Calculated properties

Calculations on CaBiGaB2O7 (space group Cmm2) with r2SCAN yield an elastic stiffness constant C44 of 72.4 GPa, an elastic stiffness constant C55 of 68.7 GPa and an elastic stiffness constant C66 of 67.0 GPa.
With r2SCAN+rVV10 with the gap of HSE06, with independent particles, we obtain for chalcopyrite-type ZnSnP₂ a k_film(193 nm) of 2.80 and a film RI at 193 nm of 1.71.
Calculations on a vacancy on the S sublattice (VS) in La₃ONS₂ (space group C2/m) (Wyck. 4i, x/a = 0.37, y/b = 0, z/c = 0.52) with DD-RSH-CAM (remark: further charges may be stable) yield a trap level Et − Ev (+1/+2) of 2.00 eV, a trap depth Ec − Et (+1/+2) of 1.41 eV, a trap level Et − Ev (0/+1) of 2.91 eV and a trap depth Ec − Et (0/+1) of 0.50 eV.
Calculations on Rb3CoH6 (space group Fm-3m) (-1.2% biaxial strain in the (111) plane) with B1WC yield a computed E_gap of 3.92 eV.
With r2SCAN, we obtain for Na₂PdC₂ (space group P3̄m1) a Pd 4d PDOS per atom integrated over occupied states of 9.3, a Pd 4d-band center vs. VBM (occupied states) of -1.50 eV, a C 2p PDOS per atom integrated over occupied states of 3.3 and a C 2p-band center vs. VBM (occupied states) of -3.46 eV.
Calculations on an interstitial C atom (Cᵢ) in a-Al₀.₅N₀.₅ (⟨…⟩ over sites) with HSE06 (remark: this method failed its lab check in oxides; a learned potential made the glass) yield a trap level Et − Ev (-2/-1) of 2.57 eV, a trap depth Ec − Et (-2/-1) of 0.95 eV, a trap level Et − Ev (0/+2) of 1.87 eV, a trap depth Ec − Et (0/+2) of 1.64 eV, a trap level Et − Ev (-2/0) of 2.48 eV and a trap depth Ec − Et (-2/0) of 1.03 eV.
With r2SCAN, we obtain for Sr10Al4Si6O (space group Immm) an unscreened Drude plasma frequency ħω_p of 1.28 eV, an unscreened plasma energy (minimum over polarisation directions) of 0.22 eV, a lowest plasmon excitation energy of 11.96 eV, a solar absorptance αs (opaque) of 62 %, a visible light transmittance of a 10 nm film of 33 % and a hyperbolic window width of 0.25 eV.
Calculations on HfZr₂Pd₄Sb₄ (space group I4̄2m) with r2SCAN shifted to the HSE06 gap yield a n(E ⊥ c) at 589 nm of 5.28 and a nc(589 nm) of 5.81.
Calculations on FeCoP (space group Pnma) with r2SCAN yield a saturation magnetization of 0.78 T and a spin polarization of the density of states at the Fermi level of -42 %.
With HSE06, we obtain for Rb substituting for Cs in CsCaInBr6 (space group P312) (1 in 6) an a-axis lattice constant of 7.317 Å, a cell parameter along the c axis of 8.025 Å, an average bond length at the dopant site (6 nearest neighbors) of 3.599 Å and a volume change per atom of -1.034 %.
Calculations on Hf2Cu2Al (space group P4/mbm) with r2SCAN yield a N(EF) of 0.49 per eV per atom.
Calculations on FeNi₅ (space group P4/mmm) ((001)-plane biaxial strain: +1%) with PBEsol yield a lattice strain Δd/d0 of the (001) planes of -1.099 %.